DFT results

We ran r²SCAN+rVV10 with HSE06 band edges on Pmmn Cu3Al(001) on P63/mmc MoSe2(0001) (remark: this method failed a lab check: a barrier's change between two metals on one substrate) and found that its n-type barrier height is 0.56 eV and its p-type barrier height is 0.84 eV.
We ran DFT-r2SCAN on BaO₂ [Cmce] and found that its lattice parameter a is 13.58 Å, its lattice parameter b is 8.139 Å and its lattice parameter c is 7.658 Å.
When HfNi₂Zn [Fm3̄m] is calculated with DFT-r2SCAN, the D_calc is 11.06 g/cm3, the energy above the lowest-energy combination of other phases is 18 meV/atom, the cohesive energy E_c is 4.70 eV atom⁻¹ and the Fermi-level density of states is 0.58 per eV per atom.
We ran DFT-HSE06 on a substitutionally disordered alloy of Ni₁.₅Zn₁.₅V₂O₈ [Cmce] and found that its computed bandgap energy is 4.12 eV.